crystal & space group & theory & result \\
\hline
AgAlCd$_{2}$S$_{4}$ & Ama2, no. 40 & PET-OMat-S (machine-learned potential) & volume of the unit cell 766.4 Å³; number of atoms in the cell 32; volume per atom 23.95 Å³ \\
Mg9W12(OH)2S24Cl16 & P3 & DFT (r2SCAN) & volume of the unit cell (Z = 1) 1358 Å³ \\
GaNaO$_{8}$W$_{2}$ & P2/c, no. 13 & r2SCAN+U & volume of the unit cell 277.4 Å³; number of formula units Z 2; volume per atom 11.56 Å³ \\
La$_{10}$MgO$_{30}$Ti$_{7}$ & P3, no. 143 & r2SCAN+rVV10 & volume of the unit cell 587.0 Å³; number of atoms in the cell 48; volume per atom 12.23 Å³ \\
ordered In$_{0.75}$Ga$_{0.25}$P & Cm, no. 8 & MACE-MPA-0 (machine-learned potential) & volume of the unit cell (16 atoms) 404.0 Å³ \\
Al$_{3}$GaSe$_{3}$Te & Cm, no. 8 & PET-OMAD-S+D3(BJ) (machine-learned potential) & volume of the unit cell 392.2 Å³; number of formula units Z 2 \\
Mg$_{3}$N$_{4}$SrTi & Cm, no. 8 & DFT (r2SCAN) & volume of the unit cell (Z = 2) 241.2 Å³; volume per atom 13.40 Å³ \\
AuGaNiSr & R3m, no. 160 & BEEF-vdW & volume of the unit cell (hexagonal axes, Z = 3) 269.9 Å³ \\